Computed values

## TaMnBa$_2$O$_6$ (C2/c, #15)
r²SCAN+U results
46 component of the elastic stiffness tensor in Voigt notation: -14.9 GPa